DFT results

compound	symmetry	case	functional	result
BaAg2As2	I4/mmm	-	PBEsol	reflectance at 589 nm 38.91 %; refractive index at 589 nm 2.739; extinction coefficient at 589 nm 1.988; refractive index at 193 nm 1.379; extinction coefficient at 193 nm 1.855
BaGe2PdRu	I-4m2, tetragonal	-	rMS-RPBEl	reflectance at 589 nm 46.17 %; refractive index at 589 nm 2.923; extinction coefficient at 589 nm 2.516; refractive index at 193 nm 1.698; extinction coefficient at 193 nm 1.587
BaO4Ru	I4_1/amd, tetragonal	in the CaRuO4 lattice	PBEsol	reflectance at 589 nm 18.27 %; refractive index at 589 nm 2.446; extinction coefficient at 589 nm 0.311; refractive index at 193 nm 1.882; extinction coefficient at 193 nm 1.555
B4NbTi2	Immm, orthorhombic	-	TPSS	reflectance at 589 nm 51.36 %; refractive index at 589 nm 3.491; extinction coefficient at 589 nm 2.922; refractive index at 193 nm 2.014; extinction coefficient at 193 nm 2.322
As3GaIn5Sb3	Pmm2, orthorhombic	+1.5% biaxial (100) strain at constant perpendicular cell length	PBEsol	reflectance at 589 nm 41.60 %; refractive index at 589 nm 3.793; refractive index at 193 nm 0.787; extinction coefficient at 193 nm 2.060
Ti2PtAl3	P63/mmc	-	PBEsol	reflectance at 589 nm 53.98 %; refractive index at 589 nm 2.825; extinction coefficient at 589 nm 3.151; refractive index at 193 nm 1.373; extinction coefficient at 193 nm 2.515
Co3RuTa2	R-3m, rhombohedral	-	PBEsol	reflectance at 589 nm 65.85 %; refractive index at 589 nm 2.982; extinction coefficient at 589 nm 4.367; refractive index at 193 nm 1.274; extinction coefficient at 193 nm 2.457